Simulation summary

According to HSE06 hybrid DFT, In2B2N3As (Imm2, orthorhombic) has a computed band gap of 0.70 eV.
According to DFT (PBEsol), La2Y3Ni10Rh2 (Imm2, orthorhombic) has a shear modulus of 42 GPa and a Young's modulus (Y) of 114 GPa.
At the HSE06 hybrid DFT level, RbMnH4 (C2/m, monoclinic) shows a computed Eg^dir of 1.52 eV.
According to HSE06 hybrid DFT, V2Bi5O12 (C2/m, monoclinic) (in the ferromagnetic phase) has a magnetic moment per atom of 0.05 μB per atom.
At the DFT (PBEsol) level, CsZr8W44Bi8 (P4/mmm, tetragonal) shows a formation energy per atom of -0.06 eV/atom.
At the PBEsol+DMFT level, Sc3Pd2Ga (P4/mmm) shows a largest local d moment surviving at long times in the paramagnet of 0.014 μB, a highest instantaneous on-site magnetic moment of the d electrons of 0.753 μB and a mass enhancement m*/m of 1.006.
According to r2SCAN meta-GGA, Ti3PtO (Cmcm, orthorhombic) has a 400–700 nm absorption cross section per volume of a sphere in water in the small-particle limit of 15 μm²/μm³ and a 700–1350 nm absorption cross section per volume of a sphere in water in the small-particle limit of 4.2 μm²/μm³.
According to r2SCAN meta-GGA, SnW3O9 (P6/mmm, hexagonal) has a volume per atom of 13.8 Å³ per atom.
At the r2SCAN+rVV10 with HSE06 band edges level, fluorine at the tellurium position (FTe) in CdZnTe2 (Cm, monoclinic) (2a (0.05, 0, 0.7)) shows a trap level Et − Ev (1−/1+) of 0.97 eV and a trap depth Ec − Et (1−/1+) of 0.87 eV.
At the r2SCAN meta-GGA level, Rh2O2F3 (C2/c) (remark: metallic, and in good metals electrons carry most of the heat) shows a bulk-to-shear modulus ratio of 2.23, a longitudinal speed of sound of 5.88 km/s, a transverse sound velocity of 3.11 km/s, a vm of 3.48 km/s, a Debye temperature θD of 466 K and a κL,min of 1.4 W/mK.
According to r2SCAN-L, the neutral gold vacancy (VAu) in PtPd3Au2 (P4/mmm, tetragonal) (24 atoms per supercell, pure elements as reference) (remark: doubtful: it includes the strain energy of another functional's geometry) has an E_form of 1.01 eV.
At the r2SCAN+rVV10 level, TaTeSe (P21/m, monoclinic) shows a lightness in the CIE L*a*b* color space of 63, a CIELAB red-green coordinate a* of 3, a color parameter b* of 7 and a CIELAB chroma of 8.